Calculated properties

Cu3VSeS3 (R3m) / r2SCAN / mean Bader atomic volume of copper 13.8 Å^3 / mean Bader atomic volume of vanadium 9.3 Å^3 / mean Bader atomic volume of selenium 30.0 Å^3 / mean Bader atomic volume of sulfur 26.4 Å^3
rhombohedral Ba<sub>3</sub>W<sub>2</sub>O<sub>9</sub> (R-3c, rhombohedral) / r2SCAN / band-gap shift per unit pressure 2.0 meV/GPa / calculated band-gap deformation potential dE_g/d ln V -0.15 eV / calculated direct-gap volume deformation potential a<sub>V</sub> -0.03 eV / bulk modulus −V(∂P/∂V) 76.1 GPa
TiAs2O7 (P21/c), at 600 K / r2SCAN / percentage ratio of third-order to harmonic forces under classical thermal sampling 21 / percentage contribution of four-phonon processes to the scattering of heat-carrying phonons 31 / coherence contribution to lattice thermal conductivity in percent 49
orthorhombic GeNb<sub>2</sub>O<sub>6</sub> (Pbcn, orthorhombic) / HSE06 / net magnetization 0.0 μB/atom
Ir2Se3 (R-3c), holes / r2SCAN + spin-orbit coupling (remark: The undoped crystal's own electrons and holes change the coefficient by 10 μV/K or more up to 10¹⁸ per cm³ at 600 K and up to 10¹⁹ at 900 K, and the second set's often at heavier doping and lower temperature too. Those values hang on the gap, and on giving electrons and holes the same relaxation time. r2SCAN usually makes a gap too narrow. HSE06 gives these bands a gap of 1.07 eV) / S (600 K, doping 1e+18 cm⁻³) 394 μV K⁻¹ / S (600 K, doping 1e+19 cm⁻³) 408 μV K⁻¹ / S (600 K, doping 1e+20 cm⁻³) 256 μV K⁻¹ / S (600 K, doping 1e+21 cm⁻³) 131 μV K⁻¹
triclinic C<sub>2</sub>H<sub>8</sub>NNaO<sub>6</sub>P<sub>2</sub> (P-1, triclinic), p-type conduction / HSE06 + spin-orbit coupling / S (900 K, doping 1e+18 cm⁻³) 762 μV K⁻¹ / S (900 K, doping 1e+19 cm⁻³) 563 μV K⁻¹ / S (900 K, doping 1e+20 cm⁻³) 365 μV K⁻¹ / S (900 K, doping 1e+21 cm⁻³) 168 μV K⁻¹
orthorhombic Nb<sub>3</sub>Mn (Immm, orthorhombic) / r2SCAN / shortest Nb–Mn distance 2.76 Å / first-neighbor distance r(Nb–Nb) 2.76 Å
La2RhCu (Amm2) / r2SCAN / average volume per atom 24 A^3/atom
Au2Cu (P-1) / PBEsol+D3(BJ) / DOS within ~0.4 eV of E<sub>F</sub> 0.283 states/eV per atom
monoclinic Ca<sub>2</sub>Sc<sub>3</sub>Bi<sub>4</sub> (P2<sub>1</sub>/c, monoclinic) / r2SCAN+rVV10 / electric field gradient V<sub>zz</sub> at Ca -1.78 ×10²¹ V/m² / quadrupole asymmetry parameter for calcium 0.75 / abs(C<sub>Q</sub>) for Ca 1.75 MHz / highest nuclear quadrupole resonance frequency of calcium 0.353 MHz
trigonal MgPd<sub>3</sub>In<sub>2</sub> (P-3m1, trigonal) / r2SCAN / optical absorption per unit volume of a small spherical particle in water between 400 and 700 nm 35 μm²/μm³ / optical absorption per unit volume of a small spherical particle in water between 700 and 1350 nm 1.5 μm²/μm³
monoclinic C<sub>6</sub>H<sub>9</sub>BBr<sub>3</sub>P (P2<sub>1</sub>/c, monoclinic) / r2SCAN+rVV10 / average Bader charge of C -0.40 e / average Bader charge of H 0.09 e / average Bader charge of B 1.38 e / average Bader charge of P 1.92 e / average Bader charge of Br -0.57 e
tetragonal AgGaAl<sub>4</sub>S<sub>8</sub> (P-42m, tetragonal), p-type conduction / r2SCAN + spin-orbit coupling / peak thermoelectric power factor per relaxation time at 300 K 16 ×10¹⁰ W/(m K² s) / peak thermoelectric power factor per relaxation time at 600 K 31 ×10¹⁰ W/(m K² s) / peak thermoelectric power factor per relaxation time at 900 K 42 ×10¹⁰ W/(m K² s)
triclinic Ba<sub>3</sub>GaN<sub>3</sub>HF (P-1, triclinic) / r2SCAN / ρ 5.48 g/cm3 / E<sub>hull</sub> (compound itself excluded from the hull) 14 meV per atom / E<sub>coh</sub> per atom 4.22 eV per atom
orthorhombic BaSi (Cmcm, orthorhombic) / r2SCAN / ρ 4.35 g/cm3 / E<sub>hull</sub> (compound itself excluded from the hull) -30 meV per atom / E<sub>coh</sub> per atom 3.88 eV per atom / Fermi-level density of states 0.24 per eV per atom; vs observed: density = 4.433 g/cm³ (X-ray)
MgScInZn (Pmmm) / PBEsol / frequency of the lowest Γ-point optical mode (negative values denote imaginary frequencies) 93.25 cm^-1
hexagonal W<sub>2</sub>N<sub>3</sub> / r2SCAN / net magnetization 0.0 μB/atom
rhombohedral Tl<sub>2</sub>CaPbO<sub>6</sub> (R3, rhombohedral) / r2SCAN + spin-orbit coupling / SOC-induced valence-band spin splitting 14 meV / coefficient α of the SOC-induced valence-band spin splitting 0.06 eV Å / CB spin splitting 0.00 meV / spin-splitting parameter α of the conduction band 0.15 eV Å
W2SbAs3O12 (Pm), temperature: 300, mass of: As, mass: 209.0 / Boltzmann equation in r2SCAN, with As's mass set to 209 / wave-like tunneling fraction of the lattice thermal conductivity at 300 K from the Boltzmann transport equation in r2SCAN with the mass of one element altered 6.52 % / four-phonon contribution to the total scattering rate of heat-carrying phonons at 300 K with one element's mass modified (BTE, r2SCAN) 5.3 % / phonon mean free path at 50% cumulative lattice thermal conductivity at 300 K (BTE, r2SCAN, one element's mass changed) 26.2 nm / BTE-calculated LTC along the a axis at 300 K using r2SCAN with one element assigned a different mass 4.05 W/(m K) / b-axis lattice thermal conductivity at 300 K (BTE, r2SCAN) with the atomic mass of one element changed 6.94 W/(m K) / κ<sub>ph</sub> ∥ c (300 K, phonon BTE, DFT-r2SCAN, modified mass for one element) 4.11 W/(m K)
monoclinic ordered WS<sub>1.5</sub>Te<sub>0.5</sub> (P2/m, monoclinic) / LDA (remark: doubtful: it includes the strain energy of another functional's geometry) / ΔH<sub>f</sub> -0.8 eV per atom
alpha-Ga<sub>2</sub>O<sub>3</sub> (R-3c, rhombohedral), O<sub>i</sub> / DD-RSH-CAM / zero-phonon line for electron capture in charge state +1 3.59 eV / reorganization energy for electron capture by the q = +1 defect 1.77 eV / ⟨ħω⟩ (e⁻ capture, initial q = +1) 104 meV / Huang–Rhys factor S (lower bound, electron capture, q = +1) 17.0 / classical barrier for nonradiative electron capture in the +1 charge state 0.47 eV / emission maximum assuming radiative electron capture by a center of charge +1 1.83 eV
monoclinic Cu<sub>3</sub>Ga<sub>3</sub>Te<sub>4</sub>Se<sub>2</sub> (C2, monoclinic), F<sub>Te</sub>, 4c site (0.08, 0.75, 0.09), most favorable growth conditions for this defect / r2SCAN+rVV10 with HSE06 band edges / formation energy in the +1 charge state with the Fermi level at the valence band maximum 1.41 eV / formation energy in the -1 charge state with the Fermi level at the valence band maximum 2.59 eV
Cu2HgSnSeS3 (Cm), at 300 K / r2SCAN / median free path of the heat carriers 78 nm / median heat-carrier speed 1.8 km s⁻¹ / κ-weighted median phonon relaxation time 36 ps
tetragonal Sc<sub>5</sub>Co<sub>4</sub>Ni (P4/mmm, tetragonal), +2.4% [100] uniaxial strain, lateral dimensions fixed / PBEsol (remark: without LO-TO splitting) / ω<sub>max</sub>(Γ) 299 cm^-1